Calculated properties

crystal & space group & functional & result \\
\hline
(S8)3(AsI3) & R3m & r²SCAN+D4 & cell volume V (hexagonal axes, 84 atoms) 2335 Å³ \\
strontium scandium niobium oxide Sr2ScNbO6 & Fm-3m & r²SCANh & cell volume V (40 atoms) 526.4 Å³ \\
B2PBi & R3m & DFT-LDA & cell volume V (hexagonal axes) 183.0 Å³; number of atoms in the cell 12 \\
ordered Sn0.5Ge0.5O2 & Cmmm & r2SCAN meta-GGA & cell volume V (12 atoms) 128.7 Å³ \\
B1 InN & - & PBE+D3 & cell volume V (Z = 4) 102.4 Å³; volume per atom 12.81 Å³ \\
Mo3WTi2C6 & P-3m1 & PET-OMAD-S (machine-learned potential) & cell volume V 120.9 Å³; number of atoms in the cell 12; volume per atom 10.07 Å³ \\
ZrSSe & P63mc & DFT-LDA & cell volume V (6 atoms) 135.7 Å³ \\
strontium calcium silver fluoride SrCaAgF5 & Immm & r2SCAN meta-GGA & cell volume V 2326 Å³; number of atoms in the cell 160 \\
Ca3Hf2ZrBi6 & C2/m & DFT (PBEsol) & cell volume V 690.7 Å³; number of atoms in the cell 24 \\
Fe4PdAl5 & P4/mmm & PET-OMat-S (machine-learned potential) & cell volume V (10 atoms) 123.5 Å³ \\
iridium nickel silicide IrNiSi & F-43m & r2SCAN meta-GGA & cell volume V (Z = 4) 166.7 Å³ \\
ordered Rb0.5K0.5Te & Pmc21 & r²SCAN+rVV10 & cell volume V (8 atoms) 294.6 Å³ \\
cesium mercury selenide Cs2HgSe2 & Pbam & rVV10 & cell volume V 407.2 Å³; number of formula units Z 2 \\
ordered GaOCl0.5Br0.5 & Pmm2 & r²SCAN+D3(BJ) & cell volume V 100.7 Å³; number of atoms in the cell 6; volume per atom 16.78 Å³ \\
InGa2PSb2 & Cm & PET-OMAD-S (machine-learned potential) & cell volume V 325.7 Å³; number of atoms in the cell 12 \\
Cu-Al compound Cu2Al3 & P-3m1 & EAM (force field) & cell volume V 79.78 Å³; number of formula units Z 1 \\
Zr2Ta3Si & P63/mmc & r2SCAN meta-GGA & cell volume V (12 atoms) 230.5 Å³ \\
HgZn3OTe3 & R3m & r2SCAN meta-GGA & cell volume V (hexagonal axes) 617.8 Å³; number of atoms in the cell 24; volume per atom 25.74 Å³ \\
Ti8Co3Ni & C2/m & EAM (force field) & cell volume V 369.1 Å³; number of formula units Z 2 \\
niobium phosphide NbP & P63/mmc & revPBE & cell volume V (4 atoms) 64.61 Å³ \\
LiCoSe2 & R-3m & DFT (PBE) & cell volume V (hexagonal axes, Z = 3) 204.6 Å³; volume per atom 17.05 Å³ \\
hcp Cd & - & DFT (PBEsol) & cell volume V 41.74 Å³; number of atoms in the cell 2 \\
CaMgCo4S8 & F-43m & SCAN & cell volume V 980.7 Å³; number of formula units Z 4 \\
CdO & F-43m & SevenNet-0 (machine-learned potential) & cell volume V (8 atoms) 136.4 Å³ \\
AlTaN2O & Fmmm & DFT (PBEsol) & cell volume V 472.7 Å³; number of formula units Z 8 \\
CsTbP4O12 & P21 & r2SCAN meta-GGA & cell volume V (Z = 2) 548.6 Å³ \\
B2 ErZn & - & r2SCAN meta-GGA & cell volume V (Z = 1) 43.68 Å³ \\
titanium tantalum carbide TiTa5C6 & C2/m & r2SCAN meta-GGA & cell volume V (24 atoms) 263.0 Å³; volume per atom 10.96 Å³ \\
magnesium zinc mercury sulfide MgZnHg4S6 & Cm & r2SCAN meta-GGA & cell volume V 582.4 Å³; number of formula units Z 2 \\
Cd14AuScZr2Ti14O48 & R3 & r2SCAN meta-GGA & cell volume V (hexagonal axes, 240 atoms) 2875 Å³; volume per atom 11.98 Å³ \\
ordered Sn0.75Ge0.25 & P-4m2 & rVV10 & cell volume V (4 atoms) 135.8 Å³ \\
La-Rh-Pt compound La4Rh3Pt9 & Pm-3m & r2SCAN meta-GGA & cell volume V (Z = 2) 590.1 Å³ \\